{"formula": "Ca2BiGaO6", "sg": "No. 14", "xc": "r2SCAN meta-GGA", "√⟨u²⟩ per Cartesian component for Ca at 0 K [Å]": 0.048, "√⟨u²⟩ per Cartesian component for Bi at 0 K [Å]": 0.026, "√⟨u²⟩ per Cartesian component for Ga at 0 K [Å]": 0.036, "√⟨u²⟩ per Cartesian component for O at 0 K [Å]": 0.058}
{"formula": "Sc4GeAs3", "sg": "No. 221", "xc": "r2SCAN meta-GGA", "electronic DOS at the Fermi energy [per eV per atom]": 0.26}
{"formula": "NaNb3O8", "sg": "No. 59", "xc": "r2SCAN meta-GGA", "wavenumber ν̃ of the most intense IR line [cm⁻¹]": 515, "band strength A of the most intense IR absorption [km/mol]": 4764, "total infrared intensity [km/mol]": 15707, "highest LO frequency of the IR-active modes [cm⁻¹]": 1003}
{"formula": "TiN(001) on Sr-ended SrZrO3(101) (orthorhombic perovskite structure)", "xc": "r2SCAN+rVV10", "interfacial distance [Å]": 2.29}
{"formula": "Y2Se3", "sg": "No. 12", "xc": "DFT (PBEsol)", "formation energy [eV/atom]": -1.90}
{"formula": "La2PdZnAs2O2", "sg": "No. 115", "xc": "HSE06 hybrid DFT", "calculated energy gap [eV]": 0.00}
{"formula": "monoclinic GeAs", "sg": "No. 12", "case": "holes in the valence band", "xc": "r2SCAN+SOC", "remark": "The undoped crystal's own electrons and holes change the coefficient by 10 μV/K or more up to 10¹⁹ per cm³ at 900 K, and the second set's often at heavier doping and lower temperature too. Those values hang on the gap, and on giving electrons and holes the same relaxation time. r2SCAN usually makes a gap too narrow. HSE06 gives these bands a gap of 0.93 eV", "Seebeck coefficient S at T = 300 K and doping concentration 1e+18 cm⁻³ [μV K⁻¹]": 472, "Seebeck coefficient S at T = 300 K and doping concentration 1e+19 cm⁻³ [μV K⁻¹]": 277, "Seebeck coefficient S at T = 300 K and doping concentration 1e+20 cm⁻³ [μV K⁻¹]": 108, "Seebeck coefficient S at T = 300 K and doping concentration 1e+21 cm⁻³ [μV K⁻¹]": 24}
{"formula": "YAlO3", "sg": "Cmcm", "case": "at 300 K", "xc": "r2SCAN meta-GGA", "ρc_v [MJ/(m³ K)]": 2.34, "third-order anharmonic force in classically sampled thermal configurations as a percent of the harmonic force": 14}
{"formula": "Ni2O(BO3)", "sg": "No. 62", "xc": "HSE06 hybrid DFT", "calculated direct gap Eg^dir [eV]": 1.44}
{"formula": "SrCa4Si2", "sg": "No. 55", "xc": "r2SCAN meta-GGA", "net spin moment [μ_B/atom]": 0.00}
{"formula": "In2GeS4", "sg": "No. 62", "case": "In-on-Ge antisite defect (In_Ge), Δμ at the growth limit of lowest defect ΔHf", "xc": "r2SCAN with HSE06 band edges", "defect formation energy E^f for a mid-gap Fermi level [eV]": 0.73}
{"formula": "Ba3CaRh2O9", "sg": "No. 164", "xc": "HSE06 hybrid DFT", "calculated direct gap Eg^dir [eV]": 0.62}